DFT results

Compound	Space group	Functional	Result
Pb8O5(AsO4)2	C2/m	r²SCAN	⟨V$_{Bader}$⟩(Pb) 25.7 Å^3; ⟨V$_{Bader}$⟩(As) 8.0 Å^3; ⟨V$_{Bader}$⟩(O) 14.9 Å^3
Ca$_8$Rh$_2$Zn	Cm	r²SCAN	⟨V$_{Bader}$⟩(Ca) 19.7 Å^3; ⟨V$_{Bader}$⟩(Rh) 58.9 Å^3; ⟨V$_{Bader}$⟩(Zn) 57.9 Å^3